Computed values

When the Cmcm Sr2Ta2O7(010)/P-4m2 AlGaAs2(100) [zincblende (110)] interface is calculated with r²SCAN+rVV10, the work of separation is 1.18 J/m², the shortest distance across is 1.89 Å and the interface dipole is -1.91 eV. When Pnma Cr3C2(101) on P-62m SrAs(10-10) is calculated with r²SCAN+rVV10 (remark: this method failed a lab check: work of separation), the work of separation is 2.04 J/m². We ran r²SCAN+rVV10 on the Pa-3 MgTe2(100)/R-3m BaNiF6(10-10) interface and found that its work of separation is 0.95 J/m², its shortest distance across is 1.91 Å and its interface dipole is -2.01 eV. When the Pbcn BiVO4(010)/Pbca HfO2(001) interface, fit 3 is calculated with r²SCAN+rVV10, the work of separation is 1.45 J/m², the shortest distance across is 1.98 Å and the interface dipole is -0.881 eV.